compound; space group; system; method; remark; result; lab value
Co3Ir; #187; -; DFT-r2SCAN; -; magnetic moment per atom 1.52 Bohr magnetons per atom; -
AgCoF4; #65; -; r2SCAN+U shifted to the HSE06 gap; -; "refractive index n_a at 589 nm 1.75; b-axis refractive index at 589 nm 3.35; n (E ∥ c, λ = 589 nm) 2.03"; -
platinum difluoride (PtF2); #14; -; DFT-r2SCAN; -; enthalpy of formation -0.86 eV/atom; -
NH4InCl4; #88; -; r2SCAN+rVV10; -; "size of the H NMR quadrupolar coupling C_Q 0.211 MHz; highest NQR transition frequency for H 0.159 MHz; principal EFG component V_zz at the In site 3.68 ×10²¹ V/m²; asymmetry parameter η of the In EFG tensor 0.00; size of the In NMR quadrupolar coupling C_Q 68.7 MHz; highest NQR transition frequency for In 11.4 MHz"; -
Rb2YScTe4; #10; vacancy on the Sc sublattice, in the growth that favours it most; r2SCAN+rVV10 with HSE06 band edges; further charges may be stable; "defect formation energy of the +3 charge state for E_F at the valence band edge 2.42 eV; defect formation energy of the +2 charge state for E_F at the valence band edge 1.99 eV; defect formation energy of the +1 charge state for E_F at the valence band edge 1.84 eV; defect formation energy of the -1 charge state for E_F at the valence band edge 3.21 eV; defect formation energy of the -2 charge state for E_F at the valence band edge 3.59 eV; defect formation energy of the -3 charge state for E_F at the valence band edge 4.58 eV"; -
double perovskite strontium aluminum niobate; -; Fe-for-Al substitution, 1 in 4; r2SCANh; -; "theoretical maximum bandgap in the neighbourhood of the Fermi energy 2.486 eV; theoretical HOMO-LUMO gap 2.486 eV; net spin magnetic moment per cell 5 Bohr magnetons; maximum spin magnetic moment on a single atom 4.123 Bohr magnetons"; -
Sc3Co2Ge7; #65; -; DFT-r2SCAN; -; "plasma frequency 3.70 eV; r.m.s. Fermi speed 4.22 ×10⁵ m/s; product of resistivity and mean free path 16.3 ×10⁻¹⁶ Ω m²; ω_p,min 2.18 eV; maximum Drude plasma frequency 4.36 eV; ρλ product along the best axis 12.3 ×10⁻¹⁶ Ω m²"; -
Ga2AlBSb4; #111; -; DFT-r2SCAN; -; "ρ 5.275 g/cm³; average nearest-neighbour interatomic distance 2.473 Å; unit-cell parameter a 5.948 Å; unit-cell parameter c 5.911 Å; mean first-shell distance at the Sb site 2.371 Å"; -
Ba2PtZrO6; #225; vacancy on the Zr sublattice; DFT-HSE06; -; "transition level ε(−3/−4) measured from the VBM 1.00 eV; transition level ε(−3/−4) measured down from the CBM 2.31 eV"; -
YO(OH); P21/m; -; DFT-r2SCAN; -; atomic volume 11.0 Å3/atom; -
Sc2CoZn; Cmcm; -; DFT-r2SCAN; -; "logarithmic derivative of the magnetic moment with respect to volume 1.29; K 87.7 GPa"; -
potassium dodecahydrododecaborate (K2B12H12); #202; -; DFT-r2SCAN; -; "average Bader charge of K 0.89 e; average Bader charge of B 0.50 e; average Bader charge of H -0.65 e"; -
NdNiP; #194; -; DFT-r2SCAN; -; "shear modulus G 58.0 GPa; Young's modulus of elasticity 150 GPa; ν 0.30; ρ 7.09 g/cm³; K 120 GPa; universal elastic anisotropy (A_U) 0.20"; -
(NH4)6Sb4(SO4)3F12; #143; -; DFT-PBEsol; of the electrons alone, at long wavelengths; "real part of the refractive index 1.63; linear birefringence 0.0206"; -
Ag2CdSnSe4; Aem2; -; DFT-HSE06; doubtful: it includes the strain energy of another functional's geometry; enthalpy of formation -0.36 eV/atom; Ag2CdSnSe4 (orthorhombic, Cmc21): formation enthalpy -300.8 kJ/mol (298 K, EMF)
LaSc2Si4; Immm; -; DFT-r2SCAN; -; compression modulus 98 GPa; -
NiCuZn; Imm2; -; DFT-r2SCAN; -; "free-carrier plasma energy without interband screening 6.60 eV; minimum unscreened plasma energy over polarizations 5.62 eV; lowest plasmon energy ħω_pl 11.43 eV; plasmonic figure of merit −ε′/ε″ at 633 nm 0.54; solar absorptivity of the opaque material 32 %; T_vis of a 10 nm film 28 %"; -
manganese selenide (MnSe); #166; -; DFT-PBEsol; not the ground state; "D(E) averaged from about 0.4 eV below to about 0.4 eV above E_F 0.749 states/eV per atom; spin polarization near the Fermi level -13.63 %; maximum spin magnetic moment on a single atom 3.873 Bohr magnetons"; -
CaCuF4; I41/a; -; DFT-r2SCAN; -; "E_above_hull 77 meV atom⁻¹; energy of cohesion 4.56 eV/atom; ρ 3.91 g/cm³"; -
Cs3Cu2Br5; Pnma; -; r2SCAN+rVV10; -; "F_vib(50 K) 13 meV atom⁻¹; F_vib(100 K) 2 meV atom⁻¹; F_vib(200 K) -36 meV atom⁻¹; F_vib(298 K) -85 meV atom⁻¹; F_vib(600 K) -280 meV atom⁻¹; F_vib(1000 K) -599 meV atom⁻¹"; -
Sr3LaMg4; #123; -; DFT-r2SCAN; -; "principal EFG component V_zz at the La site 5.54 ×10²¹ V/m²; asymmetry parameter η of the La EFG tensor 0.00; size of the La NMR quadrupolar coupling C_Q 27.6 MHz; highest NQR transition frequency for La 5.92 MHz"; -
SrAgGa; #44; -; PET-OMAD-S (machine-learned potential); -; enthalpy of formation -0.40 eV/atom; -
SrPd4Te2; #136; -; DFT-r2SCAN; -; "optical reflectivity R at 450 nm 45 %; optical reflectivity R at 550 nm 46 %; optical reflectivity R at 633 nm 50 %; optical reflectivity R at 650 nm 50 %"; -
Ga3Sn2; #166; -; r2SCAN-L; -; theoretical bandgap energy 0.00 eV; -
GeSeS; #59; -; DFT-HSE06; -; theoretical bandgap energy 1.04 eV; -
Rb2TlCeCl6; P21/c; -; r2SCAN+U; -; saturation magnetic polarisation J_s 0.033 T; -
Mo2As3P; Cm; -; DFT-r2SCAN; -; enthalpy of formation -0.33 eV/atom; -
TaZr3Ti2N6; P-3m1; -; PBEsol+DMFT; -; "largest long-lived d-shell local moment in the paramagnetic state 0.098 Bohr magnetons; maximum equal-time d-shell moment 1.413 Bohr magnetons; mass enhancement factor 1.079"; -
MgZn3O4; #31; -; DFT-r2SCAN; signs depend on the cell's orientation; "piezoelectric stress coefficient e15 0.48 C/m²; piezoelectric stress coefficient e24 0.48 C/m²; piezoelectric stress coefficient e31 0.63 C/m²; piezoelectric stress coefficient e32 0.63 C/m²; piezoelectric stress coefficient e33 -1.34 C/m²"; -
two-layer VCl2; -; -; r2SCAN+rVV10; -; "ideal work of separation 0.204 J m-2; k_s 12.8 GPa/nm; vertical distance between the layers' facing surface atoms 3.03 Å"; -
Hf5MnRh4; #123; -; DFT-r2SCAN; -; "shear modulus G 60.3 GPa; Young's modulus of elasticity 163 GPa; ν 0.35; ρ 13.4 g/cm³; K 187 GPa; universal elastic anisotropy (A_U) 0.16"; -
C6H2O2F4; P21/c; -; r2SCAN+rVV10; -; "size of the O NMR quadrupolar coupling C_Q 9.78 MHz; highest NQR transition frequency for O 2.63 MHz"; -